HSE run on melt-quenched amorphous O66.67Te33.33, missing oxygen atom, mean over sites (remark: this method missed its lab check; a learned potential made the glass) finished: vertical level position in the gap measured from E_V, charge change +1 to +2 = 0.37 eV, +1 → +2 charge transition level below the conduction band bottom, atoms fixed in the relaxed structure of charge state +1 = 3.55 eV, vertical level position in the gap measured from E_V, charge change +1 to 0 = 2.96 eV, +1 → 0 charge transition level below the conduction band bottom, atoms fixed in the relaxed structure of charge state +1 = 0.96 eV, vertical level position in the gap measured from E_V, charge change 0 to +1 = 0.68 eV, 0 → +1 charge transition level below the conduction band bottom, atoms fixed in the relaxed structure of charge state 0 = 3.24 eV